WC gives TlCu2Bi (Pmmn) a volume of 20.5 Å³/atom.
r²SCAN+rVV10 predicts that C22H28N4O6 (P-1) has a volume of 8.4 Å³/atom.